Simulation summary

Sc6MgAl in P4/mmm; r2SCAN; formation energy -0.11 eV/atom
CsCdInTe3 in C2/c; HSEsol; formation energy -0.76 eV/atom
chalcopyrite CuGaS2 in I-42d; HSE06; formation energy -0.72 eV/atom
Zr3NiIr2GaAl2 in Amm2; r2SCAN; formation energy -0.89 eV/atom